Simulation summary

Calculations on BaRu2Ge2 [I4/mmm] (spin-orbit: if heavy) with linear response in r²SCAN yield an electron-phonon coupling λ in r2SCAN, with any correction for spin-orbit coupling of 0.23.